Calculated properties

orthorhombic LaPd2In5 (space group Immm)
functional: DFT-r2SCAN
energy above hull: 46 meV/atom
cohesive energy: 3.61 eV/atom
states at Fermi level: 0.36 per eV per atom
unenhanced Sommerfeld coefficient: 6.80 mJ/(mol K²)
density: 8.35 g/cm³

La4IrIn3 (space group P4/mmm)
functional: DFT-r2SCAN
energy above hull: 67 meV/atom
cohesive energy: 4.40 eV/atom
states at Fermi level: 0.73 per eV per atom
unenhanced Sommerfeld coefficient: 13.76 mJ/(mol K²)
density: 7.88 g/cm³
formation energy with spin-orbit coupling: -0.638 eV/atom

Y2HfRh3 (space group P-3m1)
functional: DFT-r2SCAN
energy above hull: 39 meV/atom
cohesive energy: 6.01 eV/atom
states at Fermi level: 0.59 per eV per atom
unenhanced Sommerfeld coefficient: 8.28 mJ/(mol K²)
density: 9.69 g/cm³
formation energy with spin-orbit coupling: -0.859 eV/atom

Nb4MoSe9S (space group R3m)
functional: r²SCAN+rVV10
energy above hull: 12 meV/atom
cohesive energy: 5.00 eV/atom
states at Fermi level: 0.33 per eV per atom
unenhanced Sommerfeld coefficient: 11.7 mJ/(mol K²)
density: 6.16 g/cm³

hexagonal CaMg3Ag2 (space group P6_3/mmc)
functional: DFT-r2SCAN
energy above hull: 34 meV/atom
cohesive energy: 2.34 eV/atom
states at Fermi level: 0.39 per eV per atom
unenhanced Sommerfeld coefficient: 5.52 mJ/(mol K²)
density: 4.08 g/cm³

HfMnSi2 (space group Immm)
functional: DFT-r2SCAN
energy above hull: 0.0 meV/atom
cohesive energy: 5.35 eV/atom
states at Fermi level: 0.35 per eV per atom
unenhanced Sommerfeld coefficient: 3.32 mJ/(mol K²)
density: 8.38 g/cm³
formation energy with spin-orbit coupling: -0.615 eV/atom

cubic Ta2WMo (space group F-43m)
functional: PBEsol+DMFT
electronic heat capacity coefficient γ: 7.420 mJ/(mol K²)

trigonal CaMg2S3 (space group P-3m1)
functional: DFT-r2SCAN
isochoric heat capacity (50 K): 19.2 J/(mol K)
isochoric heat capacity (100 K): 72.6 J/(mol K)
isochoric heat capacity (200 K): 121.8 J/(mol K)
isochoric heat capacity (298 K): 136.2 J/(mol K)
isochoric heat capacity (600 K): 145.8 J/(mol K)
isochoric heat capacity (1000 K): 148.2 J/(mol K)

tetragonal Ti2Sb (space group I4/mmm)
functional: DFT-r2SCAN
energy above hull: 60 meV/atom
cohesive energy: 4.46 eV/atom
states at Fermi level: 0.64 per eV per atom
unenhanced Sommerfeld coefficient: 4.50 mJ/(mol K²)
density: 6.60 g/cm³
formation energy with spin-orbit coupling: -0.489 eV/atom

tetragonal ErBi2O4Br (space group P4/mmm)
functional: DFT-r2SCAN
isochoric heat capacity (50 K): 52.8 J/(mol K)
isochoric heat capacity (100 K): 96.8 J/(mol K)
isochoric heat capacity (200 K): 147.2 J/(mol K)
isochoric heat capacity (298 K): 170.4 J/(mol K)
isochoric heat capacity (600 K): 191.2 J/(mol K)
isochoric heat capacity (1000 K): 196.8 J/(mol K)

orthorhombic GdTiO3 (space group Pnma)
functional: r²SCAN+U
isochoric heat capacity (50 K): 15.0 J/(mol K)
isochoric heat capacity (100 K): 40.0 J/(mol K)
isochoric heat capacity (200 K): 80.0 J/(mol K)
isochoric heat capacity (298 K): 99.5 J/(mol K)
isochoric heat capacity (600 K): 117.5 J/(mol K)
isochoric heat capacity (1000 K): 122.0 J/(mol K)

triclinic Ba(AsF6)F (space group P-1)
functional: DFT-r2SCAN
isochoric heat capacity (50 K): 51.3 J/(mol K)
isochoric heat capacity (100 K): 93.6 J/(mol K)
isochoric heat capacity (200 K): 150.3 J/(mol K)
isochoric heat capacity (298 K): 180.0 J/(mol K)
isochoric heat capacity (600 K): 210.6 J/(mol K)
isochoric heat capacity (1000 K): 219.6 J/(mol K)

monoclinic Ca2PdScO6 (space group P2_1/c)
functional: DFT-r2SCAN
energy above hull: 58 meV/atom
cohesive energy: 5.34 eV/atom
states at Fermi level: 0.47 per eV per atom
unenhanced Sommerfeld coefficient: 11.0 mJ/(mol K²)
density: 4.59 g/cm³

monoclinic AuRhSe4 (space group P2/m)
functional: DFT-r2SCAN
energy above hull: 0.0 meV/atom
cohesive energy: 3.51 eV/atom
states at Fermi level: 0.017 per eV per atom
unenhanced Sommerfeld coefficient: 0.24 mJ/(mol K²)
density: 7.72 g/cm³
formation energy with spin-orbit coupling: -0.352 eV/atom

SrCo2Si (space group P63/mmc)
functional: DFT-r2SCAN
energy above hull: 32 meV/atom
cohesive energy: 4.26 eV/atom
states at Fermi level: 0.23 per eV per atom
unenhanced Sommerfeld coefficient: 2.12 mJ/(mol K²)
density: 4.99 g/cm³

hexagonal Ca6IrSb2 (space group P-62m)
functional: r²SCAN+rVV10
energy above hull: 31 meV/atom
cohesive energy: 3.74 eV/atom
states at Fermi level: 0.42 per eV per atom
unenhanced Sommerfeld coefficient: 8.91 mJ/(mol K²)
density: 4.33 g/cm³
formation energy with spin-orbit coupling: -0.795 eV/atom

tetragonal TiNi8 (space group I4/mmm)
functional: PBEsol+DMFT
electronic heat capacity coefficient γ: 65.367 mJ/(mol K²)

amorphous W53Y47
functional: DFT-r2SCAN
remark: a learned potential made the glass; the alloy has partly unmixed
states at Fermi level: 0.94 per eV per atom
bare Sommerfeld coefficient: 2.6 ×10⁻⁴ k_B/K per atom

tetragonal CoSnGe (space group P4/nmm)
functional: PET-MAD, harmonic, on a structure that the potential relaxed and DFT didn't
ratio of the lowest phonon gap's upper edge to its lower (1 if there is no gap) by a learned potential: 1
zero-point energy by a learned potential: 28.6 meV per atom
vibrational entropy at 298 K by a learned potential: 104.4 J/(mol K)

rhombohedral ScHfZr2 (space group R3m)
functional: DFT-r2SCAN
energy above hull: 70 meV/atom
cohesive energy: 5.40 eV/atom
states at Fermi level: 1.09 per eV per atom
unenhanced Sommerfeld coefficient: 10.28 mJ/(mol K²)
density: 7.17 g/cm³
formation energy with spin-orbit coupling: 0.045 eV/atom

TmCo2Si2 (space group I4/mmm)
functional: DFT-r2SCAN
energy above hull: 0.0 meV/atom
states at Fermi level: 0.40 per eV per atom
unenhanced Sommerfeld coefficient: 4.70 mJ/(mol K²)
density: 8.11 g/cm³

orthorhombic YSc2Au4Si4 (space group Immm)
functional: DFT-r2SCAN
energy above hull: 18 meV/atom
cohesive energy: 4.75 eV/atom
states at Fermi level: 0.21 per eV per atom
unenhanced Sommerfeld coefficient: 5.5 mJ/(mol K²)
density: 9.14 g/cm³
formation energy with spin-orbit coupling: -0.721 eV/atom

tetragonal TiVGa2 (space group P4/mmm)
functional: DFT-r2SCAN
energy above hull: 3 meV/atom
cohesive energy: 4.18 eV/atom
states at Fermi level: 0.39 per eV per atom
unenhanced Sommerfeld coefficient: 3.68 mJ/(mol K²)
density: 6.67 g/cm³

trigonal Cs2TiF6 (space group P-3m1)
functional: DFT-r2SCAN
vibrational entropy (50 K): 49.5 J/(mol K)
vibrational entropy (100 K): 117.0 J/(mol K)
vibrational entropy (200 K): 219.6 J/(mol K)
vibrational entropy (298 K): 293.4 J/(mol K)
vibrational entropy (600 K): 437.4 J/(mol K)
vibrational entropy (1000 K): 549.0 J/(mol K)

Ba3MnN3 (space group P63/m)
functional: PBEsol+DMFT
electronic heat capacity coefficient γ: 31.997 mJ/(mol K²)

non-crystalline Zr0.57Ta0.43O2.21
functional: r²SCAN+rVV10
remark: a learned potential made the glass
vibrational entropy at 300 K: 2.32 k_B per atom
zero-point energy: 70.3 meV/atom

cubic TaNiCo4 (space group F-43m)
functional: PBEsol+DMFT
electronic heat capacity coefficient γ: 69.36 mJ/(mol K²)

orthorhombic Sc3Cu3Ga8 (space group Immm)
functional: DFT-r2SCAN
energy above hull: 12 meV/atom
cohesive energy: 3.77 eV/atom
states at Fermi level: 0.37 per eV per atom
unenhanced Sommerfeld coefficient: 12.0 mJ/(mol K²)
density: 6.56 g/cm³

Pd5Se (space group C2/m)
functional: PBEsol+DMFT
electronic heat capacity coefficient γ: 12.876 mJ/(mol K²)

hexagonal TiTe (space group P-6m2)
functional: DFT-PBEsol
lowest optical phonon at the zone centre (negative if imaginary): 247.0 cm⁻¹
mean linear thermal expansion coefficient at 300 K: 10.12 10⁻⁶/K
thermal expansion coefficient across the c axis at 300 K: 10.47 10⁻⁶/K
thermal expansion coefficient along the c axis at 300 K: 9.402 10⁻⁶/K
mean Grüneisen parameter at 300 K: 1.553
heat capacity at constant pressure at 300 K: 47.70 J/(mol K)

orthorhombic Sc5Si4 (space group Pnma)
functional: DFT-r2SCAN
energy above hull: 21 meV/atom
cohesive energy: 5.13 eV/atom
states at Fermi level: 0.75 per eV per atom
unenhanced Sommerfeld coefficient: 15.93 mJ/(mol K²)
density: 3.28 g/cm³

NbPtSi (space group Pnma)
functional: DFT-r2SCAN
lowest optical phonon at the zone centre (negative if imaginary): 73.08 cm⁻¹
mean linear thermal expansion coefficient at 300 K: 7.900 10⁻⁶/K
mean Grüneisen parameter at 300 K: 2.191
heat capacity at constant pressure at 300 K: 69.63 J/(mol K)
entropy at 298.15 K: 90.66 J/(mol K)